First-principles data

- Nb2Fe3Ga (P63/mmc): r²SCAN Nb 4d partial density of states at the Fermi level per eV per Nb atom 1.39, Fe 3d partial density of states at the Fermi level per eV per Fe atom 0.77, Ga 4s partial density of states at the Fermi level per eV per Ga atom 0.029, Ga 4p partial density of states at the Fermi level per eV per Ga atom 0.27
- Zr2VMn3 (P63/mmc): r²SCAN Zr 4d partial density of states at the Fermi level per eV per Zr atom 0.66, V 3d partial density of states at the Fermi level per eV per V atom 0.65, Mn 3d partial density of states at the Fermi level per eV per Mn atom 0.49
- Ba1 Co2 Nd1 O5 (P4/mmm, no. 123): r2SCAN+U Ba 5d partial density of states at the Fermi level per eV per Ba atom 0.004, Nd 5d partial density of states at the Fermi level per eV per Nd atom 0.010, Co 3d partial density of states at the Fermi level per eV per Co atom 0.21, O 2p partial density of states at the Fermi level per eV per O atom 0.10
- Ni2IrB (Cmcm): r²SCAN Ni 3d partial density of states at the Fermi level per eV per Ni atom 0.95, Ir 5d partial density of states at the Fermi level per eV per Ir atom 1.06, B 2p partial density of states at the Fermi level per eV per B atom 0.12
- Sb2 Sn1 Zr5 (I4/mcm, no. 140): r²SCAN Zr 4d partial density of states at the Fermi level per eV per Zr atom 1.10, Sn 5s partial density of states at the Fermi level per eV per Sn atom 0.008, Sn 5p partial density of states at the Fermi level per eV per Sn atom 0.12, Sb 5s partial density of states at the Fermi level per eV per Sb atom 0.013, Sb 5p partial density of states at the Fermi level per eV per Sb atom 0.078
- Ag1 Ni3 O1 (Pm-3m, no. 221): r²SCAN Ni 3d partial density of states at the Fermi level per eV per Ni atom 0.70, Ag 4d partial density of states at the Fermi level per eV per Ag atom 0.039, O 2p partial density of states at the Fermi level per eV per O atom 0.12
- S1 Te1 Zr1 (P3m1, no. 156): r2SCAN+rVV10 Zr 4d partial density of states at the Fermi level per eV per Zr atom 0.090, Te 5s partial density of states at the Fermi level per eV per Te atom 0.001, Te 5p partial density of states at the Fermi level per eV per Te atom 0.012, S 3p partial density of states at the Fermi level per eV per S atom 0.023
- Al1 Ru5 Si4 (P4/mmm, no. 123): r²SCAN Ru 4d partial density of states at the Fermi level per eV per Ru atom 0.18, Al 3p partial density of states at the Fermi level per eV per Al atom 0.093, Si 3p partial density of states at the Fermi level per eV per Si atom 0.071